DFT results

Ta2CrS6 (space group C2/m, #12), neutral S vacancy (next to 1 Cr and 2 Ta), supercell size: 36 atoms by PBEsol+DMFT → largest screened d-shell local moment in the paramagnetic phase 2.871 μB, largest equal-time local magnetic moment of any d shell 3.156 μB
L12 Ni3Sn (space group Pm-3m, #221), Ta-for-Sn substitution, 1 out of 8 by PBEsol+DMFT → largest screened d-shell local moment in the paramagnetic phase 0.061 μB, largest equal-time local magnetic moment of any d shell 0.993 μB